DFT results

1. (0001) Pb2O3 surface (#148), outermost layer Pb, subsurface 3 O, from the bulk band edges: r2SCAN VBM depth below vacuum 5.10 eV
2. Ce3Ba2Se8 (#12): HSE06 calculated minimum direct band gap 1.87 eV, calculated E_gap with SO coupling 1.73 eV
3. VNdO4 (#141): r2SCANh (remark: the highest polar mode's) TO phonon wavenumber at the Brillouin zone centre 822 1/cm
4. Zn2Hg2CdSe5 (#160): PBEsol c44 15.62 GPa, isotropic Poisson ratio (VRH) 0.354, polycrystalline P-wave velocity 3.445 km s⁻¹, vt (polycrystal) 1.639 km s⁻¹, Debye temperature derived from elastic moduli 185.2 K
5. LaSeF (#187), evaluated at temperature T = 300 K: r2SCAN lattice thermal conductivity 7.2 W/m·K, phonon thermal conductivity of the isotopically pure crystal 7.4 W/m·K, κ_lat (grain size 100 nm) 5.3 W/m·K, lattice thermal diffusivity 4.0 mm²/s, isochoric heat capacity per unit volume 1.81 MJ/(m³ K), mode-heat-capacity-weighted average anharmonic linewidth as a percentage of frequency 1.2
6. Ca4GdO10B3 (#8): HSE06 electronic part of the relative permittivity (εel) 2.92, index of refraction (n) 1.71, optical birefringence 0.034, R (below Eg) 0.069, electronic dipole polarizability 21.0 Å³ per formula unit [experiment: size of the birefringence = 0.033 (single crystal, at 1064 nm)]
7. junction between β-In0.25Ga1.75O3 and β-Al0.75Ga1.25O3 on β-Ga2O3(010): a dielectric-dependent hybrid + spin-orbit coupling conduction band offset of β-Al0.75Ga1.25O3 with respect to β-In0.25Ga1.75O3 1.01 eV, calculated band gap of β-In0.25Ga1.75O3 4.85 eV, calculated band gap of β-Al0.75Ga1.25O3 5.78 eV
8. Ca3AsBr3 (#221): HSE06 calculated minimum direct band gap 2.541 eV